We ran r2SCAN meta-GGA on BaSi2 (space group P4332) and found that its cell volume V is 306.1 Å³ and its number of formula units Z is 4.
When H₃OCl (space group R3m, No. 160) is calculated with r2SCAN+rVV10 (remark: doubtful: it relaxed to a cell whose proportions differ from the given one's by over 8%), the cell volume V (hexagonal axes) is 159.5 Å³, the number of formula units Z is 3 and the volume per atom is 10.63 Å³.
We ran DFT (PBEsol) on TaNbPt2Pd8 (space group C2/m) and found that its unit cell volume is 359.0 Å³ and its number of formula units Z is 2.
When rocksalt CdO is calculated with DFT (PBEsol), the unit cell volume is 104.1 Å³ and the number of formula units Z is 4.
When Ca₂ThTe₃S (space group Amm2, No. 38) is calculated with SevenNet-0 (machine-learned potential), the unit cell volume (Z = 2) is 494.2 Å³.
When YAlS₃ (space group Pnma, No. 62) is calculated with r2SCAN meta-GGA, the cell volume (Z = 4) is 384.6 Å³.
When SrNiAl₂ (space group Cmcm, No. 63) is calculated with PET-OMat-S (machine-learned potential), the unit cell volume (Z = 4) is 332.5 Å³.
We ran DFT (PBE) on MoGa₇ (space group Fm-3m, No. 225) and found that its cell volume V is 541.6 Å³, its number of atoms in the cell is 32 and its volume per atom is 16.92 Å³.